Calculated properties

- CaHfPd2 [No. 123]: r²SCAN 5d orbital population per Hf atom (occupied states) 2.9, occupied Hf 5d band center relative to the Fermi level -2.84 eV, 4d orbital population per Pd atom (occupied states) 9.3, occupied Pd 4d band center relative to the Fermi level -3.59 eV
- NiPtGa [No. 194]: r²SCAN 3d orbital population per Ni atom (occupied states) 8.9, occupied Ni 3d band center relative to the Fermi level -1.58 eV, 5d orbital population per Pt atom (occupied states) 9.0, occupied Pt 5d band center relative to the Fermi level -3.70 eV, 4s orbital population per Ga atom (occupied states) 1.2, occupied Ga 4s band center relative to the Fermi level -7.52 eV
- Ca5Pd2Ge [No. 140]: r²SCAN 4d orbital population per Pd atom (occupied states) 9.7, occupied Pd 4d band center relative to the Fermi level -3.07 eV, 4s orbital population per Ge atom (occupied states) 1.8, occupied Ge 4s band center relative to the Fermi level -8.01 eV, 4p orbital population per Ge atom (occupied states) 4.3, occupied Ge 4p band center relative to the Fermi level -1.65 eV
- A-site-ordered perovskite YCu3Mn4O12 [Im-3]: r2SCAN+U 2p orbital population per O atom (occupied states) 5.0, occupied O 2p band center relative to the Fermi level -4.26 eV
- CaInGa2 [No. 123]: r²SCAN 5s orbital population per In atom (occupied states) 1.2, occupied In 5s band center relative to the Fermi level -5.23 eV, 5p orbital population per In atom (occupied states) 2.1, occupied In 5p band center relative to the Fermi level -3.11 eV, 4s orbital population per Ga atom (occupied states) 1.4, occupied Ga 4s band center relative to the Fermi level -5.61 eV
- C2H14Mn2N2O10P2 [No. 1]: r2SCAN+U+rVV10 2p orbital population per C atom (occupied states) 2.8, occupied C 2p band center relative to the valence band maximum -6.54 eV, 3p orbital population per P atom (occupied states) 1.1, occupied P 3p band center relative to the valence band maximum -6.03 eV, 2p orbital population per O atom (occupied states) 5.1, occupied O 2p band center relative to the valence band maximum -4.14 eV
- MgZrCo2 [No. 123]: r²SCAN 4d orbital population per Zr atom (occupied states) 3.4, occupied Zr 4d band center relative to the Fermi level -2.33 eV, 3d orbital population per Co atom (occupied states) 7.9, occupied Co 3d band center relative to the Fermi level -1.98 eV
- RbCeHgTe3 [No. 63]: r2SCAN+rVV10 4p orbital population per Rb atom (occupied states) 6.0, occupied Rb 4p band center relative to the valence band maximum -11.64 eV, 5d orbital population per Ce atom (occupied states) 1.9, 4f orbital population per Ce atom (occupied states) 1.3, occupied Ce 4f band center relative to the valence band maximum -0.15 eV, 5d orbital population per Hg atom (occupied states) 9.9
- C8H5F3N2O [No. 2]: r2SCAN+rVV10 2p orbital population per N atom (occupied states) 3.6, occupied N 2p band center relative to the valence band maximum -4.58 eV, 2p orbital population per F atom (occupied states) 5.2, occupied F 2p band center relative to the valence band maximum -6.19 eV
- C17H18N2O3 [No. 2]: r2SCAN+rVV10 2p orbital population per N atom (occupied states) 2.7, occupied N 2p band center relative to the valence band maximum -6.49 eV
- ScMoAl [Amm2]: r²SCAN 3d orbital population per Sc atom (occupied states) 1.7, occupied Sc 3d band center relative to the Fermi level -1.48 eV, 4d orbital population per Mo atom (occupied states) 5.5, occupied Mo 4d band center relative to the Fermi level -1.99 eV, 3p orbital population per Al atom (occupied states) 2.4, occupied Al 3p band center relative to the Fermi level -2.88 eV
- RbGdF4 [No. 123]: r²SCAN 2p orbital population per F atom (occupied states) 5.6, occupied F 2p band center relative to the valence band maximum -1.60 eV
- LaMoBO6 [No. 14]: r²SCAN 2p orbital population per B atom (occupied states) 1.1, occupied B 2p band center relative to the valence band maximum -5.06 eV, 2p orbital population per O atom (occupied states) 4.8, occupied O 2p band center relative to the valence band maximum -2.11 eV
- Sr2Au3Ga4Si2 [Cmmm]: r²SCAN 5d orbital population per Au atom (occupied states) 9.5, occupied Au 5d band center relative to the Fermi level -5.47 eV, 4s orbital population per Ga atom (occupied states) 1.3, occupied Ga 4s band center relative to the Fermi level -6.24 eV, 4p orbital population per Ga atom (occupied states) 2.2, occupied Ga 4p band center relative to the Fermi level -3.59 eV
- Ti3Si [No. 82]: r²SCAN 3d orbital population per Ti atom (occupied states) 2.9, occupied Ti 3d band center relative to the Fermi level -1.16 eV, 3p orbital population per Si atom (occupied states) 3.3, occupied Si 3p band center relative to the Fermi level -2.84 eV
- Y2CoRu3 [No. 166]: r²SCAN 4d orbital population per Y atom (occupied states) 2.1, occupied Y 4d band center relative to the Fermi level -2.30 eV, 3d orbital population per Co atom (occupied states) 7.7, occupied Co 3d band center relative to the Fermi level -2.24 eV, 4d orbital population per Ru atom (occupied states) 7.3, occupied Ru 4d band center relative to the Fermi level -2.47 eV
- Ag3In [No. 59]: r²SCAN 4d orbital population per Ag atom (occupied states) 9.8, occupied Ag 4d band center relative to the Fermi level -5.06 eV, 5s orbital population per In atom (occupied states) 1.4, occupied In 5s band center relative to the Fermi level -5.92 eV, 5p orbital population per In atom (occupied states) 2.6, occupied In 5p band center relative to the Fermi level -3.18 eV
- BaLa(BO3)2 [No. 148]: r²SCAN 2p orbital population per B atom (occupied states) 1.0, occupied B 2p band center relative to the Fermi level -4.03 eV, 2p orbital population per O atom (occupied states) 4.9, occupied O 2p band center relative to the Fermi level -2.53 eV
- BaAuInSn2 [No. 44]: r²SCAN 5p orbital population per In atom (occupied states) 2.2, occupied In 5p band center relative to the Fermi level -3.21 eV, 5s orbital population per Sn atom (occupied states) 1.5, occupied Sn 5s band center relative to the Fermi level -7.30 eV, 5p orbital population per Sn atom (occupied states) 2.9, occupied Sn 5p band center relative to the Fermi level -2.95 eV
- Ti2RuRh9 [P4/mmm]: r²SCAN 3d orbital population per Ti atom (occupied states) 2.7, occupied Ti 3d band center relative to the Fermi level -2.53 eV, 4d orbital population per Ru atom (occupied states) 7.2, occupied Ru 4d band center relative to the Fermi level -3.13 eV, 4d orbital population per Rh atom (occupied states) 8.2, occupied Rh 4d band center relative to the Fermi level -3.05 eV
- alumina [No. 12]: r²SCAN 3p orbital population per Al atom (occupied states) 0.7, occupied Al 3p band center relative to the valence band maximum -3.57 eV, 2p orbital population per O atom (occupied states) 5.2, occupied O 2p band center relative to the valence band maximum -2.52 eV
- LaAgAu [No. 71]: r²SCAN 5d orbital population per La atom (occupied states) 2.2, occupied La 5d band center relative to the Fermi level -2.40 eV, 4f orbital population per La atom (occupied states) 0.2, occupied La 4f band center relative to the Fermi level -2.07 eV, 4d orbital population per Ag atom (occupied states) 9.8, occupied Ag 4d band center relative to the Fermi level -5.08 eV
- AuTi3N2 [No. 194]: r²SCAN 5d orbital population per Au atom (occupied states) 9.6, occupied Au 5d band center relative to the Fermi level -4.93 eV, 3d orbital population per Ti atom (occupied states) 2.6, occupied Ti 3d band center relative to the Fermi level -3.16 eV, 2p orbital population per N atom (occupied states) 4.2, occupied N 2p band center relative to the Fermi level -5.73 eV
- Mg14CrVO16 [No. 123]: r2SCAN+U 3d orbital population per Cr atom (occupied states) 4.5, occupied Cr 3d band center relative to the valence band maximum -2.79 eV, 3d orbital population per V atom (occupied states) 3.6, occupied V 3d band center relative to the valence band maximum -1.68 eV, 2p orbital population per O atom (occupied states) 5.5, occupied O 2p band center relative to the valence band maximum -5.61 eV